Computed values

According to r2SCAN, NaBa2ZrN3 in #129 has a unit-cell volume of 265.2 Å³, a number of atoms in the cell of 14 and a volume per atom of 18.94 Å³.
At the rVV10 level, L12 CrNi3 shows a unit-cell volume (4 atoms) of 45.39 Å³.
At the r²SCAN0 level, full-Heusler Ru2TiSi shows a unit-cell volume of 207.2 Å³, a number of formula units Z of 4 and a volume per atom of 12.95 Å³.
According to r2SCAN, CaCu6Zn6 in #71 has a unit-cell volume of 364.0 Å³, a number of formula units Z of 2 and a volume per atom of 14.00 Å³.
At the PET-OMAD-S (machine-learned potential) level, In2AlAs2Sb in #8 shows a unit-cell volume (Z = 2) of 338.7 Å³.
According to WC, Li2TaNbO6 in #148 has a unit-cell volume (hexagonal axes) of 320.1 Å³, a number of formula units Z of 3 and a volume per atom of 10.67 Å³.
At the SCAN level, SrC2-I shows a unit-cell volume of 112.3 Å³ and a number of atoms in the cell of 6.
According to r²SCAN+rVV10, Pd2BrCl3 in P-1 has a unit-cell volume of 287.0 Å³ and a number of atoms in the cell of 12.
According to r2SCAN, TaNb in #65 has a unit-cell volume of 72.32 Å³ and a number of formula units Z of 2.
At the PBEsol level, LuInO3 in R-3c shows a unit-cell volume (hexagonal axes) of 413.1 Å³, a number of atoms in the cell of 30 and a volume per atom of 13.77 Å³.
At the r2SCAN level, Nd2CuO4 in #139 shows a unit-cell volume (Z = 2) of 184.4 Å³.
At the PET-OMat-S (machine-learned potential) level, InWO3 in #221 shows a unit-cell volume (5 atoms) of 67.40 Å³.
According to r2SCAN, Ti7Mn8Al in #221 has a unit-cell volume (Z = 1) of 221.1 Å³ and a volume per atom of 13.82 Å³.
According to r2SCAN, YS2 in #12 has a unit-cell volume (Z = 4) of 275.8 Å³.
According to r2SCAN, K2TlCl3 in #71 has a unit-cell volume of 382.8 Å³ and a number of atoms in the cell of 12.
According to PBEsol, Mn2B in #140 has a unit-cell volume (12 atoms) of 102.0 Å³.